{"compound": "Bi2Sr2O2Se3", "space_group": "C2/m", "system": "-1.5% biaxial strain in the (001) plane", "method": "HSE", "longest distance from Sr to its first shell of neighbours [Å]": 2.501, "strain normal to the (001) plane [%]": 0.917}